## Al2Au2S3Te (C2)
PBEsol+D3(BJ) results
CBM effective mass: 0.23 m₀

## KHgCrCl6 (P-31c)
r2SCAN+U+rVV10 results
n(Cl 3p) per atom summed over filled states: 5.5
normalized first moment of the occupied Cl 3p projected density of states about the VBM: -1.71 eV

## trifluorophosphine sulfide (Pmn2_1), at 4 gigapascals
HLE17 results
calculated band-gap energy: 5.23 eV

## hafnium titanate (P1)
r2SCAN results
Frohlich constant for electrons: 6.98
αh: 4.49
binding energy of the hole polaron: 401 meV
average longitudinal optical (LO) phonon energy: 84 meV

## WCr3Sb8 (P422), ε_biax = -1.2% in the (110) plane
optPBE-vdW results
volume: 21.1 Å^3/atom

## Au6MnGe (I4/mmm)
r2SCAN results
net magnetic moment μ: 0.55 μB per atom

## SnNbZr (I4/mmm)
HSE06 results
bulk modulus: 136 GPa

## VK2Br4Cl2 (C2/m)
r2SCAN+U+rVV10 results
heat of formation: -1.49 eV/atom

## Al4MgSiP6 (C222)
r2SCAN results
calculated density: 2.33 g/cm^3
E_hull (compound itself excluded from the hull): 22 meV per atom
cohesive energy Ec: 4.08 eV/atom

## SnMgLaCa (F-43m)
r2SCAN results
bandgap calculated with spin–orbit coupling (SOC): 0.00 eV

## Nb3KC2S2 (P6_3/mmc), (0001)-oriented surface
r2SCAN results
surface energy γ: 0.44 J/m2

## MnRb2P2S6 (P2_1/c)
r2SCAN+rVV10 results
energy above the convex hull: 0.0 meV per atom
cohesive energy Ec: 3.73 eV/atom
calculated density: 2.87 g/cm^3

## GaZn16Zr2 (R3m)
r2SCAN results
λ_dip (reflectance): 530 nm
reflectivity at the bottom of the spectral dip: 55 %

## SnGeN2 (I-42d)
PBEsol results
softest optical mode frequency at q = 0 (negative if unstable): -232.3 1/cm

## Al2InAs2Sb (I-4m2), (100)-oriented surface, film 6.3 angstroms in thickness
HSE06 results
E_vac − E_VBM: 5.28 eV

## ZnCo2Hf2 (Immm)
r2SCAN results
calculated band-gap energy: 0.00 eV

## Mg6SnO8 (Fm-3m)
PBEsol results
softest optical mode frequency at q = 0 (negative if unstable): 174.7 1/cm
relative permittivity εr (electronic contribution, averaged over directions): 3.337
isotropically averaged refractive index n(λ → ∞): 1.827
ne − no: 0.000

## Zn3Mg3S2Se4 (Cm), uniaxial [010] strain of +1%
MACE-MPA-0 (machine-learned potential) results
softest optical mode frequency at q = 0 (negative if unstable): 51.63 1/cm

## NbPu3Rb3S8 (R-3m)
r2SCAN+rVV10 results
heat of formation: -1.75 eV/atom

## U2PaNiS5 (Cmc2_1)
r2SCAN results
absolute value of the spin moment μS at the Pa site (SOC included): 0.68 μ_B
absolute value of the spin moment μS at the U site (SOC included): 2.33 μ_B
total spin magnetic moment with spin-orbit coupling: 6.38 μB per formula unit

## Nb2TaK3O9 (Pm)
HSE06 results
calculated largest Eg near the Fermi energy: 3.498 eV
calculated electronic gap between occupied and empty levels: 3.498 eV

## rock-salt CaS (Fm-3m), Y on Ca's site, in the growth that favours it most
r2SCAN with HSE06 band edges results
defect formation energy at mid-gap: -1.25 eV

## Ti3Mn5Ca3Sr5O24 (P1)
r2SCAN+U results
effective hole mass parallel to a: 1.7 m₀
hole effective mass along b: 2.7 m₀
hole eff. mass (c direction): 4.7 m₀

## MgMn5Se6 (C2/m), at 300 K
r2SCAN results
50% quantile of the κL-weighted phonon frequency distribution: 46 1/cm
90% quantile of the κL-weighted phonon frequency distribution: 119 1/cm

## wurtzite AlN (P63mc), Hf on Al's site next to a vacancy of N
HSE06 results
E_bind for EF at the VBM (positive = bound): -1.65 eV
E_bind for EF at midgap (positive = bound): -0.36 eV
E_bind for EF at the CBM (positive = bound): 3.52 eV
E_bind for neutral pair from neutral constituents (positive = bound): 2.65 eV

## Ni2Co5Mn3 (P3m1), same cell size and shape as Mn3Co5Pd2
r2SCAN results
spin polarisation near the Fermi level: -71.69 %

## AlFe2V (Fm-3m), ε_biax = +0.5% in the (001) plane
PBEsol results
softest optical mode frequency at q = 0 (negative if unstable): 231.0 1/cm

## AuPt4P (C2/c)
r2SCAN results
interband contribution to ε2 at 3 eV: 14
interband contribution to ε2 at 5 eV: 9.3

## Y7In3N2 (Cmmm)
r2SCAN results
shear modulus of elasticity: 52.0 GPa
elastic modulus (E): 127 GPa
negative ratio of transverse to axial strain: 0.23
calculated density: 5.93 g/cm^3
modulus of hydrostatic compression: 76.5 GPa
universal anisotropy index A^U: 0.20

## TiGeSe6 (C2/m)
r2SCAN+rVV10 results
calculated band-gap energy: 0.57 eV

## Sc2WO6 (P42/mnm), interstitial H, in the growth that favours it most
r2SCAN with HSE06 band edges results
remark: further charges may be stable
E_form at the VBM (q = +1): -2.12 eV
E_form at the VBM (q = 0): 1.11 eV
E_form at the VBM (q = -1): 5.64 eV

## Al3GaN4 (C2/m), (001)-plane biaxial strain: -1.5%, cell clamped out of plane
r2SCAN results
mean distance to the closest neighbouring atom: 2.004 angstrom
d_min(Ga–first shell): 2.050 angstrom
longest center-to-vertex distance in the Ga coordination polyhedron: 2.066 angstrom